DFT results

Mn2NiPtSb2 (manganese nickel platinum antimonide) in R3m, #160 by r2SCAN meta-GGA → unit cell volume (hexagonal axes, Z = 3) 333.4 Å³, volume per atom 18.52 Å³